crystal	space group	system	functional	result
NiRh3Ga4	Fmmm	-	DFT (r2SCAN)	electrons per atom (filled shells, Ni 3d) 8.9; band centre from the Fermi level (filled shells, Ni 3d) -2.19 eV; electrons per atom (filled shells, Rh 4d) 8.4; band centre from the Fermi level (filled shells, Rh 4d) -3.11 eV; electrons per atom (filled shells, Ga 4s) 1.0; band centre from the Fermi level (filled shells, Ga 4s) -8.14 eV
As3 Ga5 P2	R3m	-	DFT-PBEsol	lowest optical phonon at the zone centre (negative if imaginary) 45.87 cm⁻¹; mean lattice thermal conductivity at 300 K 29.33 W/(m K); lattice thermal conductivity across the c axis at 300 K 32.33 W/(m K); mean lattice thermal conductivity at 300 K with a single isotope of each element 29.97 W/(m K)
Br7 Cs1 Sn3	C2/m	-	r2SCAN+rVV10	nearest neighbours (Sn–Br) 2.95 Å; nearest neighbours (Cs–Br) 3.51 Å
Mg1 Zn2 Zr1	-	(110) film, approximately 12 Å thick, with Hf on the outermost Mg sites	DFT (LDA)	density of states within about 0.2 eV of the Fermi level 0.707 states/eV per atom
Hf1 La2 O5	Cmcm	-	DFT (r2SCAN)	volume 18 Å³ per atom
Ba2MgB2S6	C2/m	holes	HSE06+SOC	Seebeck coefficient at 600 K (doping 1e+18 per cm³) 652 μV/K; Seebeck coefficient at 600 K (doping 1e+19 per cm³) 454 μV/K; Seebeck coefficient at 600 K (doping 1e+20 per cm³) 257 μV/K; Seebeck coefficient at 600 K (doping 1e+21 per cm³) 83 μV/K
Fe3 Na3 O16 P4	C2/c	-	r2SCAN+U shifted to the HSE06 gap	refractive index at long wavelengths 1.70; electronic permittivity 2.88; refractive index at 589 nm 1.74; birefringence at long wavelengths 0.041; birefringence at 589 nm 0.047; Abbe number 21
O5 Sn2 Zn1	Cmcm	-	DFT (r2SCAN)	bulk over shear modulus 2.75; longitudinal sound speed 6.25 km/s; transverse sound speed 3.09 km/s; mean sound speed 3.47 km/s; Debye temperature 439 K; minimum lattice thermal conductivity 1.2 W/(m K)